DFT results

Formula  Space group  System  Method  Remark  Result
(11-20)-oriented Mn<sub>2</sub>ZnC surface  R-3m  5.6 Å film  HISS  -  electronic density of states near the Fermi level (within about 0.2 eV) 0.320 states/eV per atom; degree of spin polarisation around E<sub>F</sub> 0.39 %; largest local spin magnetic moment μ<sub>spin</sub> 3.458 μB
MgHgSe2  P3m1  Hg on Se's site, site 1b at 1/3 2/3 0.11, in the growth that favours it most  r²SCAN+rVV10 with HSE06 band edges  further charges may be stable  E<sub>form</sub> at the VBM (q = +2) 0.98 eV; E<sub>form</sub> at the VBM (q = +1) 2.06 eV; E<sub>form</sub> at the VBM (q = 0) 2.60 eV